TaCo4Ge5 (P4/mmm) | HISS | unit-cell volume 129.2 Å³ | number of atoms in the cell 10
cesium ruthenium selenide (CsRuSe₂) (C2/c) | r²SCAN | unit-cell volume (Z = 4) 520.3 Å³ | volume per atom 32.52 Å³
Pd₂SbTe (Fm3̄m) | r²SCAN | unit-cell volume 319.2 Å³ | number of atoms in the cell 16
Sr₆Ca₃La₅ intermetallic (Pm) | PET-OMAD-S (machine-learned potential) | unit-cell volume (14 atoms) 591.3 Å³ | volume per atom 42.24 Å³
NbSbBr (P3m1) | PBE+D3(BJ) | unit-cell volume (Z = 1) 69.14 Å³ | volume per atom 23.05 Å³
BaYCuFeO5 (P4mm) | r²SCAN | unit-cell volume (9 atoms) 115.0 Å³
HfTeSe (C2/m) | SCAN+rVV10 | unit-cell volume 337.2 Å³ | number of formula units Z 4
PtAu₄ intermetallic (Im3̄m) | r²SCAN | unit-cell volume (10 atoms) 216.8 Å³
cubic AlN (F4̄3m) | PBEsol | unit-cell volume 83.89 Å³ | number of atoms in the cell 8
ScCu₂Ga intermetallic (P4/mmm) | TM | unit-cell volume (4 atoms) 59.11 Å³
CaAl2Si2O8 (P-3) | rigid-ion Morse (force field) | unit-cell volume 161.5 Å³ | number of formula units Z 1
anatase HfO2 (I41/amd) | PBE | unit-cell volume (Z = 4) 167.7 Å³
Ag₂Mg₂CO (R3m) | PBEsol | unit-cell volume (hexagonal axes, Z = 3) 267.3 Å³
In₂PAs (Cm) | GFN1-xTB (tight binding) | unit-cell volume 436.0 Å³ | number of formula units Z 4
LaYSc2Ge2O10 (C2) | PBEsol | unit-cell volume 413.6 Å³ | number of atoms in the cell 32
vanadium zinc carbide (V₃Zn₃C) (Fd3̄m) | r²SCAN | unit-cell volume 1363 Å³ | number of formula units Z 16 | volume per atom 12.17 Å³
LuVIn intermetallic (Fmm2) | PBEsol | unit-cell volume 247.2 Å³ | number of formula units Z 4 | volume per atom 20.60 Å³
In₂SeS (P3̄m1) | PBE+D3(BJ) | unit-cell volume 221.0 Å³ | number of atoms in the cell 8
TbDyCu2O2Se2 (P4mm) | r²SCAN | unit-cell volume 130.7 Å³ | number of formula units Z 1
hafnium mercury boride (Hf₃Hg₄B₄) (P3̄m1) | r²SCAN | unit-cell volume 168.4 Å³ | number of atoms in the cell 11 | volume per atom 15.31 Å³
Ba3In2O6 (I4/mmm) | PBEsol | unit-cell volume (Z = 2) 375.8 Å³
Hf₂NbRu₂Cu intermetallic (P4mm) | PBEsol | unit-cell volume 96.15 Å³ | number of atoms in the cell 6
FeGeO₃(OH) (Pm) | r²SCAN+U | unit-cell volume 61.60 Å³ | number of formula units Z 1 | volume per atom 8.800 Å³
ZnLa5S8 (I-4) | r²SCAN+SOC | unit-cell volume (28 atoms) 665.8 Å³